PW91 run on yuanjiangite (AuSn) finished: unit cell volume (Z = 2) = 96.00 Å³
MACE-MPA-0 (machine-learned potential) run on ZrVO4 (space group Pc, No. 7) finished: conventional cell volume (12 atoms) = 135.1 Å³
MACE-MPA-0 (machine-learned potential) run on Ag6InAl (space group R-3) finished: volume of the unit cell (hexagonal axes) = 455.8 Å³, number of formula units Z = 3
DFT (PBEsol) run on Hf4PdAl (space group I422, No. 97) finished: volume of the unit cell = 231.7 Å³, number of atoms in the cell = 12, volume per atom = 19.31 Å³
SevenNet-l3i5 (machine-learned potential) run on MnAl (manganese aluminum) (space group Pm-3m, No. 221) finished: unit cell volume = 25.61 Å³, number of formula units Z = 1
r2SCAN meta-GGA run on Ba2LaAcO4Cl2 (space group Amm2, No. 38) finished: volume of the unit cell = 472.3 Å³, number of formula units Z = 2
vdW-DF3-opt2 run on B20 rhenium monosilicide finished: cell volume (8 atoms) = 109.5 Å³, volume per atom = 13.69 Å³
r2SCAN meta-GGA run on SrGe6N8 (space group Imm2, No. 44) finished: cell volume V (Z = 2) = 407.7 Å³
HSE06 hybrid DFT run on SrScSb (space group I4/mmm, No. 139) finished: cell volume = 363.3 Å³, number of atoms in the cell = 12
rSCAN run on TiAl (titanium aluminide) (space group P4/nmm, No. 129) finished: conventional cell volume (Z = 2) = 65.16 Å³
r2SCAN meta-GGA run on Ca3Pt (space group P63/mmc, No. 194) finished: unit cell volume = 226.7 Å³, number of formula units Z = 2, volume per atom = 28.34 Å³
DFT (PBE) run on FeCo3 (space group P4/mmm) finished: cell volume (4 atoms) = 44.92 Å³
PBE+D3(BJ) run on BiSbTe3 (space group Cm, No. 8) finished: unit cell volume (Z = 4) = 635.1 Å³
DFT (PBE) run on CsCaBrCl2 (space group P4/mmm) finished: unit cell volume = 172.9 Å³, number of formula units Z = 1
r2SCAN+rVV10 run on Bi2SiTeO8 (space group P-1, No. 2) finished: volume of the conventional unit cell (12 atoms) = 138.6 Å³
r2SCAN meta-GGA run on SrAu4Sb (space group F-43m, No. 216) finished: cell volume V = 520.1 Å³, number of atoms in the cell = 24, volume per atom = 21.67 Å³
r2SCAN meta-GGA run on LaNiGe (space group P4/nmm, No. 129) finished: unit cell volume = 125.6 Å³, number of atoms in the cell = 6
DFT (PBEsol) run on YSc2InN4 (space group I4/mmm, No. 139) finished: volume of the conventional unit cell = 198.1 Å³, number of formula units Z = 2
DFT (PBE) run on ZrTa2C3 (space group P-3m1, No. 164) finished: unit-cell volume (Z = 1) = 69.76 Å³
r2SCAN meta-GGA run on GeSe2 (germanium diselenide) (space group P41212, No. 92) finished: cell volume V = 334.6 Å³, number of formula units Z = 4, volume per atom = 27.89 Å³
SOGGA run on SrS3 (space group Aea2) finished: volume of the unit cell = 378.1 Å³, number of formula units Z = 4
GFN1-xTB (tight binding) run on Cu8Ga (space group I4/mmm, No. 139) finished: cell volume = 261.6 Å³, number of formula units Z = 2
r2SCAN meta-GGA run on Na5H4F (space group R-3m, No. 166) finished: volume of the unit cell (hexagonal axes) = 397.1 Å³, number of formula units Z = 3
DFT (PBEsol) run on stannite silver zinc tin sulfide finished: unit cell volume (Z = 2) = 355.9 Å³